Simulation summary

r2SCAN meta-GGA run on AlPt5Sn in P4/mmm finished: Sn 5p orbital occupancy per atom = 2.7, mean energy of the filled tin 5p states measured from the Fermi level = -3.69 eV
r2SCAN+rVV10 with HSE06 band edges run on P4/mbm Nb3Si2(110) on P-3m1 La2O3(0001) (remark: this method failed a lab check: a barrier's change between two metals on one substrate) finished: φBn = 1.19 eV, φBp = 4.08 eV
r2SCAN meta-GGA run on C4Lu4Ni13 in Cmmm finished: CIELAB lightness L* = 77, a* value = 1, b* value = 4, C* value in CIELAB color space = 4
HSE06 + SOC run on ordered InAs0.75P0.25 in P-43m finished: σ/τ at zero doping and T = 600 K = 0.013 ×10¹⁸ per Ω m s, σ/τ at zero doping and T = 900 K = 0.15 ×10¹⁸ per Ω m s
N12 run on As4BeSi2Zn in I-4 finished: incompressibility = 82 GPa
r2SCAN+U run on CoGaO6Te in C2/c finished: Te 5s orbital occupancy per atom = 0.7, DOS-weighted average of E − E_VBM over occupied Te 5s states = -9.60 eV, Te 5p orbital occupancy per atom = 1.2, DOS-weighted average of E − E_VBM over occupied Te 5p states = -5.37 eV, O 2p orbital occupancy per atom = 5.0, DOS-weighted average of E − E_VBM over occupied O 2p states = -2.66 eV
r2SCAN meta-GGA run on ordered PdIn0.5Al0.5 in P21 finished: average Bader volume of Pd = 20.3 Å^3, average Bader volume of In = 16.0 Å^3, average Bader volume of Al = 8.3 Å^3
DFT-LDA run on RbCuH2 in Fd-3m finished: polycrystalline shear wave velocity = 2.534 km s⁻¹, ΘD (elastic) = 351.8 K
r2SCAN meta-GGA run on ordered Ti3In0.5Al0.5 in P-6m2 (remark: metallic, and in good metals electrons carry most of the heat) finished: B/G = 2.41, longitudinal sound velocity = 5.75 km s⁻¹, transverse acoustic velocity = 2.97 km s⁻¹, Debye sound velocity vD = 3.33 km s⁻¹, θD = 382 K, minimal lattice thermal conductivity (k_min) = 0.97 W m-1 K-1
r2SCAN shifted to the HSE06 gap run on FKSeZn in P63mc finished: refractive index n (λ → ∞) = 1.95, electronic contribution to the dielectric constant = 3.80, refractive index at a wavelength of 589 nm = 2.03, optical birefringence (λ → ∞) = 0.290, Δn(589 nm) = 0.364, Abbe's number = 14
r2SCAN+U+rVV10 run on BaBr4Co in I41/amd finished: magnetic moment per atom = 0.0 μB/atom
r2SCAN+U run on erythrosiderite (K2FeCl5·H2O) finished: minimum oxygen–hydrogen bond distance d_min = 0.98 Å, minimum iron–oxygen bond distance d_min = 2.06 Å, minimum hydrogen–chlorine bond distance d_min = 2.13 Å, minimum iron–chlorine bond distance d_min = 2.35 Å, minimum potassium–chlorine bond distance d_min = 3.25 Å